Simulation summary

- rhombohedral Zr₂ZnC (space group R3̄m, rhombohedral): DFT (r2SCAN) unit cell volume (hexagonal axes) 200.2 Å³, number of formula units Z 3
- monoclinic ScZr₄Ir₂Cu₃Sn₅ (space group C2, monoclinic): DFT (r2SCAN) unit cell volume 616.5 Å³, number of formula units Z 2
- Ca2Sc2O5 (space group P4/mmm): hybrid DFT (HSE06) conventional cell volume 122.5 Å³, number of formula units Z 1
- orthorhombic TiNb₂Ga₃ (space group Cmmm, orthorhombic): r2SCAN+D3(BJ) unit-cell volume 188.7 Å³, number of formula units Z 2
- hexagonal KBeAs (space group P6̄m2, hexagonal): vdW-DF2 cell volume V (3 atoms) 71.70 Å³
- Sn3PtS4Se2Te2 (space group P1): rVV10 cell volume (12 atoms) 306.7 Å³, volume per atom 25.55 Å³
- monoclinic K₄CuAgSb₂ (space group C2/m, monoclinic): r2SCAN+rVV10 unit cell volume 519.2 Å³, number of atoms in the cell 16, volume per atom 32.45 Å³
- BaSc2ZrO6 (space group R32): DFT (r2SCAN) unit cell volume (hexagonal axes, Z = 3) 396.3 Å³
- monoclinic CaSe₃ (space group Pc, monoclinic): DFT (PBEsol) unit cell volume 198.2 Å³, number of formula units Z 2
- orthorhombic RuCu₃Ni₅ (space group Imm2, orthorhombic): DFT (PBEsol) unit-cell volume 199.5 Å³, number of atoms in the cell 18
- TiNbC (space group R3m): DFT (r2SCAN) unit-cell volume (hexagonal axes, 9 atoms) 123.0 Å³
- orthorhombic HfW₂N (space group Cmmm, orthorhombic): DFT-LDA volume of the unit cell 112.4 Å³, number of atoms in the cell 8, volume per atom 14.05 Å³
- orthorhombic PtNi₅ (space group Pmmm, orthorhombic): PET-OMat-S (machine-learned potential) unit cell volume (6 atoms) 70.21 Å³
- cubic Zr₂MoAu (space group Fm3̄m, cubic): hybrid DFT (HSE06) unit cell volume 302.9 Å³, number of formula units Z 4
- cubic LaLuMn₂Al₆ (space group Fm3̄m, cubic): mBEEF cell volume V (40 atoms) 734.2 Å³
- rhombohedral ErInO₃ (space group R3c, rhombohedral): DFT (r2SCAN) cell volume V (hexagonal axes, 30 atoms) 400.5 Å³
- trigonal HfMoCN (space group P3m1, trigonal): r2SCAN+D3(BJ)-ATM cell volume (4 atoms) 44.36 Å³
- triclinic BaAg₂SnTe₂SSe (space group P1, triclinic): DFT (r2SCAN) cell volume V 246.4 Å³, number of formula units Z 1
- MoPt (space group Pmma): DFT (PBE) volume of the conventional unit cell (Z = 2) 61.52 Å³, volume per atom 15.38 Å³
- cubic HfVW₂ (space group F4̄3m, cubic): DFT-LDA unit-cell volume 250.3 Å³, number of formula units Z 4
- monoclinic SbIO₂F₄ (space group C2, monoclinic): r2SCAN+D4 unit cell volume 254.2 Å³, number of formula units Z 2
- monoclinic LaTiOSe₂ (space group C2/m, monoclinic): DFT (r2SCAN) volume of the unit cell 396.6 Å³, number of formula units Z 4, volume per atom 19.83 Å³
- trigonal Ni₃PdPt₄Bi₈ (space group P3̄m1, trigonal): DFT (PBEsol) volume of the unit cell (Z = 1) 339.0 Å³
- tetragonal SiIn (space group I4̄m2, tetragonal): CHGNet 0.3.0 (machine-learned potential) unit-cell volume 86.06 Å³, number of formula units Z 2
- CuRh2Te4 (space group Fd-3m): DFT-LDA cell volume 1289 Å³, number of formula units Z 8
- tetragonal Mg₅Zr₃ (space group I4/mmm, tetragonal): hybrid DFT (HSE06) conventional cell volume (Z = 2) 353.6 Å³
- Ru3Zn2Si (space group P2/m): mBEEF unit cell volume (Z = 1) 77.41 Å³
- monoclinic Ti₃InN (space group C2/m, monoclinic): DFT (PBEsol) cell volume V 293.3 Å³, number of formula units Z 4, volume per atom 14.66 Å³
- cubic CsPbCl3 (space group Pm-3m): PET-OMAD-S (machine-learned potential) cell volume 177.2 Å³, number of formula units Z 1
- oP10-iron tetraboride: MACE-MPA-0 (machine-learned potential) unit cell volume 70.39 Å³, number of atoms in the cell 10
- orthorhombic Ta₂MoS₈ (space group Cmmm, orthorhombic): PET-OMAD-S (machine-learned potential) unit cell volume (22 atoms) 544.2 Å³
- orthorhombic CaBi₂ (space group Cmcm, orthorhombic): DFT (PBEsol) cell volume V 358.4 Å³, number of formula units Z 4